{"formula": "NaMg2(SO3)2(OH)·H2O", "sg": "P-1", "xc": "DFT-HSE06", "calculated minimum vertical gap between the valence and conduction bands [eV]": 6.55, "calculated band-gap energy (incl. SOC) [eV]": 6.48}
{"formula": "C8H26O4Pt2", "sg": "P-1", "xc": "r2SCAN+rVV10", "mean atomic volume [Å³ per atom]": 8.1}
{"formula": "BiNbO4", "sg": "Cc", "xc": "r2SCANh", "magnetization M [μ_B/atom]": 0.00}
{"formula": "NaMnO4", "sg": "P2_1/c", "xc": "DFT-HSE06", "calculated minimum vertical gap between the valence and conduction bands [eV]": 3.18, "calculated band-gap energy (incl. SOC) [eV]": 3.18}
{"formula": "Mg (10-11)/Ge3N4 (10-10) interface", "xc": "r2SCAN+rVV10", "minimum interfacial distance [Å]": 1.97, "interfacial dipole [eV]": -0.109}
{"formula": "PrNi2Sn2", "sg": "I4/mmm", "xc": "DFT-r2SCAN", "plasma energy [eV]": 4.69, "RMS Fermi velocity [×10⁵ m/s]": 5.08, "interconnect figure of merit ρλ [×10⁻¹⁶ Ω m²]": 12.4, "minimum plasma frequency [eV]": 4.40, "maximum plasma frequency [eV]": 5.23, "product of bulk resistivity and mean free path (ρ_0λ) along the optimal axis [×10⁻¹⁶ Ω m²]": 10.7}
{"formula": "BaZnSn3", "sg": "I4mm", "xc": "DFT-r2SCAN", "Ba 5d contribution to N(E_F) in states per eV per Ba atom": 0.27, "Zn 3d contribution to N(E_F) in states per eV per Zn atom": 0.011, "Sn 5s contribution to N(E_F) in states per eV per Sn atom": 0.058, "Sn 5p contribution to N(E_F) in states per eV per Sn atom": 0.37}
{"formula": "ZrTi3Si2", "sg": "Fmm2", "xc": "DFT-r2SCAN", "compression modulus [GPa]": 141}
{"formula": "RbCO", "sg": "I4/mmm", "xc": "DFT-HSE06", "calculated E_gap [eV]": 3.56}
{"formula": "TaSi2 (10-10) contact on Sb2S3 (100)", "xc": "r2SCAN+rVV10 with HSE06 band edges", "remark": "this method failed a lab check: a barrier's change between two metals on one substrate", "electron injection barrier [eV]": 0.89, "hole injection barrier [eV]": 0.90}
{"formula": "BiBO3", "sg": "P2_1/c", "case": "conduction-band electrons", "xc": "HSE06 + SOC", "maximum PF/τ at 300 K [×10¹⁰ W/(m K² s)]": 16, "maximum PF/τ at 600 K [×10¹⁰ W/(m K² s)]": 26, "maximum PF/τ at 900 K [×10¹⁰ W/(m K² s)]": 29}
{"formula": "Fe4NiRh", "sg": "C2/m", "xc": "DFT-r2SCAN", "volume magnetization μ_0M [T]": 2.15, "spin polarization ratio at the Fermi level [%]": -68}
{"formula": "BaUI6", "sg": "Cc", "xc": "r2SCAN+rVV10", "V_zz at the Ba nucleus [×10²¹ V/m²]": 4.42, "η of the EFG at Ba": 0.90, "magnitude of C_Q(Ba) [MHz]": 25.2, "highest nuclear quadrupole resonance frequency of barium [MHz]": 14.2}
{"formula": "Sc2Bi", "sg": "I4/mmm", "xc": "DFT-r2SCAN", "NN Sc–Bi separation [Å]": 3.00, "shortest Sc–Sc bond length [Å]": 3.06}
{"formula": "CdS", "sg": "C2/m", "xc": "r2SCAN+rVV10", "ΔH_f [eV/atom]": -0.71, "expt.": "CdS (α (hexagonal), P63mc): formation enthalpy = -162 kJ/mol, or -0.84 eV/atom (298 K)"}
{"formula": "Ga2Al2BAs5", "sg": "P1", "case": "P1 order with 63% unlike pairs", "xc": "DFT-r2SCAN", "mean atomic volume [Å³ per atom]": 20.8}
{"formula": "Mn2VAl3", "sg": "P4/mmm", "xc": "DFT-PBEsol", "lowest ω_opt(Γ) (< 0 if imaginary) [1/cm]": 140.0}
{"formula": "NdSe2", "sg": "P2_1/c", "xc": "r2SCAN+rVV10", "square root of the a-axis mean-square displacement of Nd at 298 K [Å]": 0.092, "root mean square displacement (RMSD) of Nd along the crystallographic b axis at 298 K [Å]": 0.084, "298 K rms displacement ⟨u_c²⟩^(1/2) of neodymium atoms [Å]": 0.089, "square root of the a-axis mean-square displacement of Se at 298 K [Å]": 0.089, "root mean square displacement (RMSD) of Se along the crystallographic b axis at 298 K [Å]": 0.095, "298 K rms displacement ⟨u_c²⟩^(1/2) of selenium atoms [Å]": 0.094}
{"formula": "LaCuMgSe3", "sg": "P2_1/m", "case": "conduction-band electrons", "xc": "HSE06 + SOC", "maximum PF/τ at 600 K with a Seebeck coefficient of at least 100 μV/K in magnitude [×10¹⁰ W/(m K² s)]": 9.1, "maximum PF/τ at 900 K with a Seebeck coefficient of at least 100 μV/K in magnitude [×10¹⁰ W/(m K² s)]": 17}
{"formula": "K2NaAgSe2", "sg": "Ibam", "xc": "r2SCAN+rVV10", "E_above_hull [meV/atom]": 10, "cohesive energy per atom [eV/atom]": 2.97, "mass per unit volume [g/cm³]": 3.82}
{"formula": "ZrRu3Ga2", "sg": "P-3m1", "xc": "DFT-r2SCAN", "mean atomic volume [Å³ per atom]": 14.7}
{"formula": "Na3LiH4Se4", "sg": "P1", "xc": "DFT-PBEsol", "remark": "doubtful", "m_h* (harmonic average over directions) [m_e]": 1.352}
{"formula": "MoSi2 on CdSe(0001)", "xc": "r2SCAN with HSE06 band edges", "remark": "this method failed a lab check: a barrier's change between two contacts on one III–V crystal; this method failed a lab check: a barrier's change between two nitrides or other such compounds on Si or Ge", "electron injection barrier [eV]": -0.19, "hole injection barrier [eV]": 1.60}
{"formula": "Ba2RuRhSi2", "sg": "P-4m2", "xc": "r2SCAN+rVV10", "plasma energy [eV]": 2.47, "RMS Fermi velocity [×10⁵ m/s]": 3.79, "interconnect figure of merit ρλ [×10⁻¹⁶ Ω m²]": 31.9, "minimum plasma frequency [eV]": 2.31, "maximum plasma frequency [eV]": 2.54, "product of bulk resistivity and mean free path (ρ_0λ) along the optimal axis [×10⁻¹⁶ Ω m²]": 30.4}